First-principles data

Q: What does r²SCAN+rVV10 give for Cd(SH)2 (P-1, no. 2)?
A: The electron effective mass for density of states calculations is 0.31 mₑ, the effective density of states for electrons at T = 300 K is 4.3e+18 cm⁻³, the energy offset of the second conduction band from the first is 1.18 eV, the effective mass of holes is 0.92 mₑ, the effective hole mass for density of states calculations is 1.2 mₑ and the Nv at 300 K is 3.3e+19 cm⁻³.

Q: What does HSE06 hybrid DFT give for BaAcMnO4 (I4mm, no. 107)?
A: The largest sphere-integrated Mn moment magnitude is 3.53 Bohr magnetons.

Q: What does r²SCAN+rVV10 give for RbBaCrS4 (P2_1/m, no. 11)?
A: The mean Rb Bader volume is 27.7 Å3, the mean Ba Bader volume is 25.9 Å3, the mean Cr Bader volume is 9.9 Å3 and the mean S Bader volume is 31.9 Å3.

Task: estimate the PBEsol+DMFT at 600 K with a fixed double counting result for CrFe2P3 (P21/c) (double counting: fixed, bands: pbesol, kelvin: 600).
Answer: magnetic-ion share of the DMFT DOS at the gap edge where that share is smaller (0 if gapless or if a wide band sets the gap) 0.00 %

Task: estimate the G0W0 from r²SCAN result for MgB4 (Pnma).
Answer: theoretical Eg^dir (G0W0, no excitonic effects) 1.20 eV

Q: What does r2SCAN meta-GGA give for TiMo2Sn (Ama2, no. 40)?
A: The electronic DOS at the Fermi energy is 0.40 per eV per atom.

Q: What does r2SCAN meta-GGA give for a self-trapped hole in Al3BC3 (P63cm) (remark: no self-trapped carrier was found)?
A: The self-trapping energy is 0.00 eV.

Q: What does r2SCAN meta-GGA give for CuAg7 (R-3m, no. 166)?
A: The real part of the dielectric function at 633 nm is -16 and the imaginary permittivity ε″ at 633 nm is 1.6.

Task: estimate the r2SCAN meta-GGA result for Pt5InSi (P4/mmm, no. 123).
Answer: ħω_max 46 meV

Q: What does DFT (PBEsol) give for ScZr2N (Cmmm, no. 65)?
A: The atomic volume is 18 Å3/atom.

Q: What does r²SCAN+D3(BJ) give for Sn3Se5Te (R3, no. 146)?
A: The CBM effective mass is 0.30 mₑ.

Q: What does r²SCAN with HSE06 band edges give for interstitial Al in Ca3Al2As4 (C2/c)?
A: The number of unpaired electrons per defect of charge +3 is 0.00, the number of unpaired electrons per defect of charge +2 is 1, the number of unpaired electrons per defect of charge +1 is 0.00, the number of unpaired electrons per defect of charge 0 is 1 and the number of unpaired electrons per defect of charge -1 is 0.00.